r2SCAN with HSE06 band edges predicts that a Fe dopant on a Zr site in tetragonal ZrO2 (at the chemical potential limit most favorable to the defect) (remark: further charges may be stable) has a formation energy in the -2 charge state with the Fermi level at the valence band maximum of 7.38 eV, a formation energy in the -3 charge state with the Fermi level at the valence band maximum of 13.37 eV and a formation energy in the -4 charge state with the Fermi level at the valence band maximum of 18.79 eV.